Calculated properties

When K3Cr(OH)6 (R-3c, no. 167) is calculated with r2SCAN+U, the hydrogen 1s occupation number per atom is 0.3 and the H 1s-band center vs. VBM (occupied states) is -5.88 eV.
When CsCrGe2Br8 (P-3) is calculated with r2SCAN+U+rVV10, the E_f is -1.0 eV/atom.
When ordered PbTe0.8Se0.2 (I4/mmm, no. 139) is calculated with r2SCAN+rVV10, the E_hull is 15 meV/atom, the cohesive energy is 3.33 eV/atom, the density ρ is 8.13 g/cm³ and the formation energy with SOC is -0.421 eV/atom.
We ran HSE06 on Ra2PuO2(PO4)2 (C2/m, no. 12) and found that its calculated minimum vertical gap between the valence and conduction bands is 3.05 eV.
When NaAgGeBr4 (Imma, no. 74) is calculated with r2SCAN+rVV10, the E_hull is 38 meV/atom, the cohesive energy is 2.88 eV/atom and the density ρ is 4.30 g/cm³.
When Ti2IrGa (Cmmm, no. 65) is calculated with r2SCAN, the density of electronic states at ε_F is 0.64 per eV per atom.
We ran SOGGA11 on Li3VO4 (P2/c) and found that its average electron effective mass is 3.77 m_e.
When V(Ge)^{0} in Mg2GeSiO6 (P21/c, no. 14) (simulation box of 40 atoms) is calculated with LMBJ, the M_tot per cell is 4 Bohr magnetons and the maximum atom-resolved spin moment is 0.751 Bohr magnetons.
When Mg3SnSe2Te2 (R3m, no. 160) (+2.4% (11-20) biaxial strain, out-of-plane dimension fixed) is calculated with HSE06, the calculated minimum direct band gap is 1.687 eV.
When SrAg2MnV2O8 (C2/c, no. 15) is calculated with r2SCAN+U, the net magnetic moment μ is 0.4 μB/atom.
When TlAc2CoO6 (P4mm, no. 99) is calculated with r2SCAN+U, the mean net atomic charge of Tl from Bader analysis is 1.51 e, the mean net atomic charge of Co from Bader analysis is 1.65 e, the mean net atomic charge of Ac from Bader analysis is 2.28 e and the mean net atomic charge of O from Bader analysis is -1.29 e.
We ran r2SCAN on NdC6N9 (Cmcm, no. 63) and found that its E_f is 0.0 eV/atom.
When ordered Zr0.5Ti0.5Pd7 (P4/mmm, no. 123) is calculated with r2SCAN, the unscreened Drude plasma energy is 4.07 eV, the minimum principal-axis bare plasma energy ħω_p,min is 3.56 eV, the lowest plasmon frequency is 8.42 eV, the −Re(ε)/Im(ε) at a wavelength of 633 nm is 0.14, the fraction of incident sunlight absorbed by an opaque specimen is 36 % and the luminous transmittance T_lum for a 10 nm thin film is 16 %.
When Co(Ga) in Na8Ga2O7 (P21/c, no. 14) (4e site (0.19, 0.72, 0.15)) is calculated with r2SCAN with HSE06 band edges, the ε(+/0) − E_v is 1.84 eV, the E_c − ε(+/0) is 2.14 eV and the ε(0/-) − E_v is 3.43 eV.
We ran r2SCAN + SOC on holes in BaAlNbO5 (C2/c, no. 15) and found that its peak thermoelectric power factor per relaxation time at 300 K is 22 ×10¹⁰ W/(m K² s), its peak thermoelectric power factor per relaxation time at 600 K is 32 ×10¹⁰ W/(m K² s) and its peak thermoelectric power factor per relaxation time at 900 K is 35 ×10¹⁰ W/(m K² s).
When Li2PbNiO4 (P4122, no. 91) is calculated with r2SCAN+U, the mean atomic volume is 10 Å^3/atom.
When C20H28AuS6 (P-1, no. 2) is calculated with r2SCAN+rVV10, the Re ε_r at 633 nm wavelength is 3.9 and the imaginary part of the dielectric function at 633 nm is 0.06.
When YSc5S6 (C2/m, no. 12) is calculated with r2SCAN, the interband imaginary permittivity ε″ at 0.5 eV is 12, the interband imaginary permittivity ε″ at 0.75 eV is 3.9, the interband imaginary permittivity ε″ at 1 eV is 2.2, the interband imaginary permittivity ε″ at 1.25 eV is 1.8, the interband imaginary permittivity ε″ at 1.5 eV is 1.6 and the interband imaginary permittivity ε″ at 2 eV is 1.7.
When MgCd2SnO4 (Imm2, no. 44) (pressurized to 10 GPa) is calculated with r2SCAN, the mean atomic volume is 13 Å^3/atom.
When LiZrRhPb (F-43m, no. 216) is calculated with WC, the calculated band-gap energy is 1.2 eV.
We ran r2SCAN + SOC on electrons in C6H5O3PSn (tin(II) phenylphosphonate) (Cc, no. 9) and found that its S at carrier concentration 1e+18 cm⁻³ and T = 900 K is -771 μV K⁻¹, its S at carrier concentration 1e+19 cm⁻³ and T = 900 K is -572 μV K⁻¹, its S at carrier concentration 1e+20 cm⁻³ and T = 900 K is -374 μV K⁻¹ and its S at carrier concentration 1e+21 cm⁻³ and T = 900 K is -172 μV K⁻¹.
When FeCoIrZn (F-43m) is calculated with r2SCAN, the interband imaginary permittivity ε″ at 3 eV is 18 and the interband imaginary permittivity ε″ at 5 eV is 7.9.
When Ge3Pb4C5 (P3m1, no. 156) is calculated with PBEsol, the E_f is 1.0 eV/atom.
We ran r2SCAN on LiYGa4 (P-6m2) and found that its EFG V_zz (Li) is 0.00 ×10²¹ V/m², its EFG V_zz (Y) is 0.55 ×10²¹ V/m² and its Y quadrupolar asymmetry parameter η_Q is 0.00.